Calculated properties

DFT (r2SCAN) gives LaPd2GaSi in P4/nmm a calculated band gap of 0.00 eV. DFT (r2SCAN) gives Hf4Cr2In5 intermetallic in P2/m, monoclinic a field gradient Vzz (Cr) of -3.99 ×10²¹ V/m², a field gradient's asymmetry (Cr) of 0.70, a quadrupole coupling size (Cr) of 14.5 MHz and a highest NQR line (Cr) of 7.80 MHz. DFT (r2SCAN) gives Ca6AsP2N in P21/c, monoclinic an elastic constant (C44) of 31.4 GPa, an elastic constant (C55) of 21.5 GPa, an elastic constant (C66) of 29.5 GPa, an elastic constant (C15) of -1.4 GPa, an elastic constant (C25) of -11.6 GPa and an elastic constant (C35) of 10.2 GPa. hybrid DFT (HSE06) gives copper gallium chloride (CuGaCl4) in Pna21, orthorhombic a calculated band gap of 3.83 eV. rev-vdW-DF2 predicts that the (001) surface of Ba2TaN3 in C2/c (6.6 Å film) (remark: doubtful: it includes the strain energy of another functional's geometry) has a surface energy of 0.87 J/m². r2SCAN+U predicts that calcium nickel ruthenium oxide (Ca2NiRuO6) in C2/m, monoclinic has an electrons per atom (filled shells, Ni 3d) of 8.1, a band centre from the Fermi level (filled shells, Ni 3d) of -3.12 eV, an electrons per atom (filled shells, Ru 4d) of 5.4, a band centre from the Fermi level (filled shells, Ru 4d) of -4.90 eV, an electrons per atom (filled shells, O 2p) of 5.1 and a band centre from the Fermi level (filled shells, O 2p) of -2.95 eV. hybrid DFT (HSE06) gives potassium indium bismuth bromide (K2InBiBr6) in R3, rhombohedral a formation energy of -1.29 eV per atom. DFT (r2SCAN) predicts that lanthanum copper gallium silicide (LaCu2GaSi) in P4/nmm, tetragonal has a quadrupole coupling size (Ga) of 24.9 MHz, a highest NQR line (Ga) of 12.4 MHz, a field gradient Vzz (Si) of 1.02 ×10²¹ V/m² and a field gradient's asymmetry (Si) of 0.00. r2SCAN+U gives a (110)-oriented surface of sodium manganese oxide (Na5MnO4) in Pmn21, orthorhombic (Na-terminated, with Na and O beneath) a surface energy of 0.85 J/m². r2SCAN+rVV10 predicts that BiSbTe2S in R3m has a formation energy of -0.26 eV per atom. DFT (r2SCAN) predicts that La2Pt5Al3 intermetallic in Ibam, orthorhombic has a width of hyperbolic range of 0.00 eV and a mean interband ε2 from 800 to 2500 nm of 45. DFT (r2SCAN) gives ZrRhIn2 intermetallic in I4/mmm, tetragonal a shear modulus of 49.8 GPa, a Young's modulus of 130 GPa, a Poisson ratio of 0.31, a density of 8.96 g/cm³, a hydrostatic bulk modulus of 112 GPa and a universal anisotropy index of 0.25.